Compound; Space group; Method; Result
YbAs; Fm-3m; r2SCANh; "unit cell volume (Z = 4) 195.1 Å³; volume per atom 24.39 Å³"
intermetallic Nb6Cr; C2/m; PET-OMat-S (machine-learned potential); "unit cell volume 243.3 Å³; number of formula units Z 2; volume per atom 17.38 Å³"